Computed values

1. hexagonal ScZr2Al6 intermetallic (space group P6/mmm): r2SCAN interband part of Im ε(ω) at a photon energy of 0.5 eV 34, interband part of Im ε(ω) at a photon energy of 0.75 eV 23, interband part of Im ε(ω) at a photon energy of 1 eV 21, interband part of Im ε(ω) at a photon energy of 1.25 eV 22, interband part of Im ε(ω) at a photon energy of 1.5 eV 22, interband part of Im ε(ω) at a photon energy of 2 eV 17
2. alpha-lanthanum: r2SCAN bulk modulus K 23 GPa; vs measured: bulk modulus 28 GPa (hexagonal)
3. tetragonal ordered Ca3In0.5Ga0.5 (space group I4/mmm): r2SCAN 11 component of the elastic stiffness tensor in Voigt notation 44.7 GPa, 12 component of the elastic stiffness tensor in Voigt notation 11.0 GPa, 13 component of the elastic stiffness tensor in Voigt notation 19.0 GPa, 33 component of the elastic stiffness tensor in Voigt notation 33.6 GPa, 44 component of the elastic stiffness tensor in Voigt notation 22.2 GPa, 66 component of the elastic stiffness tensor in Voigt notation 19.0 GPa
4. RbNi2Se3 (space group R-3m): HSE06 calculated bandgap 1.0 eV